SnGeC (Imm2) by PBEsol => unit cell volume (Z = 4) 206.5 Å³